First-principles data

orthorhombic calcium titanate (CaTiO3) (Pnma) | r²SCAN+U, harmonic, at constant volume | harmonic lattice specific heat at T = 298 K at the r²SCAN+U level: 97.0 J/(mol K) [lab value: heat capacity 97.709 J/(mol K) (perovskite, 298 K)]